Computed values

crystal  method  remark  refractive index  birefringence  measured
m-lanthanum niobate  r2SCANh  of the electrons alone, at long wavelengths  2.05  0.0883  refractive index 2.2 (at 589 nm, greatest principal value)